Computed values

## Cu4ZnCdSn2S8 (space group C2), under biaxial strain of +2% in the (001) plane
LDA results
calculated lowest direct bandgap: 0.203 eV

## K2SnSe3 (space group P-1)
r2SCAN+rVV10 results
electron effective mass m*: 0.47 mₑ

## RbGdCdTe3 (space group Cmcm)
r2SCAN+rVV10 results
net magnetic moment μ: 0.00 μB/atom

## Ba2TaO3N (space group Cmcm)
r2SCAN results
bulk-to-shear modulus ratio: 1.97
longitudinal elastic wave velocity (v_l): 5.11 km s⁻¹
sound velocity v_T (shear mode): 2.81 km s⁻¹
Debye-averaged speed of sound: 3.13 km s⁻¹
Debye temperature: 368 K
glass limit of κ_lat: 0.93 W m⁻¹ K⁻¹

## YScAu (space group P-62m)
r2SCAN results
ε_2 at 3 eV excluding the intraband (Drude) term: 8.9
ε_2 at 5 eV excluding the intraband (Drude) term: 4.7

## Cu2ZnSnSeS3 (space group P1)
r2SCAN+SOC results
remark: The undoped crystal's own electrons and holes change the coefficient by 10 μV/K or more up to 10¹⁹ per cm³ at 600 K and up to 10¹⁹ at 900 K, and the second set's often at heavier doping and lower temperature too. Those values, of which some even have their sign reversed, hang on the gap, and on giving electrons and holes the same relaxation time. r2SCAN usually makes a gap too narrow. HSE06 gives these bands a gap of 1.16 eV
electrical conductivity per relaxation time σ/τ of the undoped material in its most conductive direction at 300 K: 0.0011 ×10¹⁸ per Ω m s
electrical conductivity per relaxation time σ/τ of the undoped material in its most conductive direction at 600 K: 0.12 ×10¹⁸ per Ω m s
electrical conductivity per relaxation time σ/τ of the undoped material in its most conductive direction at 900 K: 0.70 ×10¹⁸ per Ω m s
undoped electrical conductivity over relaxation time along the second principal axis at 300 K: 0.00091 ×10¹⁸ per Ω m s
undoped electrical conductivity over relaxation time along the second principal axis at 600 K: 0.11 ×10¹⁸ per Ω m s
undoped electrical conductivity over relaxation time along the second principal axis at 900 K: 0.64 ×10¹⁸ per Ω m s

## ZnZrNb2O8 (space group P2), V_Zn center
HSE06 results
trap level E_t − E_v (+/2-): 1.37 eV
trap depth E_c − E_t (+/2-): 3.48 eV

## TiGa3(101) (I4/mmm)/TeO2(100) (P41212) interface
r2SCAN+rVV10 results
minimum distance across the interface d_min: 1.77 Å
dipole-induced potential shift at the interface: 0.74 eV

## HfO2(101) (P42/nmc)/Mg3Nb6O11(10-10) (P-3m1) interface
r2SCAN+rVV10 results
interface separation energy: 2.37 J/m2
minimum distance across the interface d_min: 1.97 Å
dipole-induced potential shift at the interface: 0.147 eV

## V2Pd2GeSi (space group Pmc21), with the lattice vectors of Ta2Pd2GeSi
HSE06 results
net magnetic moment μ: 0.78 μB/atom

## Sr3Ta2TiO9 (space group P-3m1), uniaxial strain ∥ [11-20]: -2.4%
r2SCAN results
D(E) averaged from about 0.4 eV below to about 0.4 eV above E_F: 0.227 states/eV per atom
ΔE vs. the undeformed cell: 5.577 meV atom⁻¹
σ_uniaxial (tensile > 0): -5.876 GPa

## Sr5SeS4 (space group C2/m), S_i center, optimal growth conditions for forming the defect
r2SCAN+rVV10 with HSE06 band edges results
formation energy (E_F = E_g/2): 1.71 eV

## BaAl(BO3)F2 (space group P-62c), for T = 600 K
r2SCAN results
heat-carrier mean free path (median): 6.4 nm
median v_g of heat-carrying phonons: 2.6 km s⁻¹
median relaxation time of heat-carrying phonons: 2.6 ps

## AlGaAs2(100) (P-4m2) [zincblende (110)]/Na3AgO2(110) (Ibam) interface, coincidence cell 2
r2SCAN+rVV10 results
interface separation energy: 1.61 J/m2
minimum distance across the interface d_min: 1.70 Å
dipole-induced potential shift at the interface: 2.63 eV

## CaN (space group C2/m)
r2SCAN results
convex hull distance ΔE_hull: 0.0 meV atom⁻¹
atomisation energy per atom: 4.29 eV/atom
ρ: 2.56 g cm⁻³

## La6CoRu2Au (space group R3)
r2SCAN results
n(Ru 4d) per atom summed over filled states: 7.5
centre of gravity of the occupied Ru 4d states with respect to the Fermi energy: -1.85 eV
n(Au 5d) per atom summed over filled states: 9.5
centre of gravity of the occupied Au 5d states with respect to the Fermi energy: -5.28 eV

## As–Te–Se glass (15 at.% As, 34 at.% Te and 51 at.% Se)
r2SCAN+rVV10 results
remark: a learned potential made the glass
isochoric specific heat capacity from harmonic phonons at 500 K: 0.259 J/(g K)
isochoric specific heat capacity from harmonic phonons at 600 K: 0.260 J/(g K)

## Sr2IrSi3 (001) (space group Fmmm), terminated by half a layer of Sr over 2 Si
r2SCAN results
Δz of surface Sr (positive away from the slab center): -0.28 Å

## Ta2Nb2SiC2 (space group R3m), +2.4% (0001) biaxial strain, out-of-plane dimension fixed
r2SCAN results
mean distance to the closest neighbouring atom: 2.292 Å
minimum distance from C to its nearest neighbors: 2.194 Å
longest C–X distance (X = first-shell neighbor): 2.225 Å

## GeS2 (space group P42/nmc), Ni on Ge's site
HSE06 results
remark: further charges may be stable
trap level E_t − E_v (0/-): 0.86 eV
trap depth E_c − E_t (0/-): 1.40 eV
trap level E_t − E_v (-/2-): 1.40 eV
trap depth E_c − E_t (-/2-): 0.86 eV

## Ga2Si2O7 (space group P21/c), Ga vacancy
r2SCAN with HSE06 band edges results
trap level E_t − E_v (2+/+): 1.07 eV
trap depth E_c − E_t (2+/+): 4.76 eV
trap level E_t − E_v (2-/3-): 3.27 eV
trap depth E_c − E_t (2-/3-): 2.56 eV

## C7H10ClN (space group Pca21)
r2SCAN+rVV10 results
effective hole mass parallel to b: 2.2 mₑ
m_h* (∥ c): 4.2 mₑ

## ZrSiTe (space group P4/nmm), electrons
r2SCAN+SOC results
remark: The undoped crystal's own electrons and holes change the coefficient by 10 μV/K or more up to 10²¹ per cm³ at 300 K, up to 10²¹ at 600 K and up to 10²¹ at 900 K, and the second set's often at heavier doping and lower temperature too. Those values hang on the overlap, and on giving electrons and holes the same relaxation time. r2SCAN can close a real gap. HSE06 gives these bands no gap
Seebeck coefficient α for a doping density of 1e+18/cm³ at 600 K: -8 uV/K
Seebeck coefficient α for a doping density of 1e+19/cm³ at 600 K: -8 uV/K
Seebeck coefficient α for a doping density of 1e+20/cm³ at 600 K: -8 uV/K

## CuMnSbS4 (space group Imma)
r2SCAN results
average phonon frequency of the Cu atoms: 118 1/cm
average phonon frequency of the Mn atoms: 165 1/cm
average phonon frequency of the Sb atoms: 126 1/cm
average phonon frequency of the S atoms: 223 1/cm